{"formula": "Zn3SSeTe", "sg": "Cm", "xc": "r²SCAN", "average nearest-neighbor distance at the 4-coordinate Zn site [Å]": 2.482}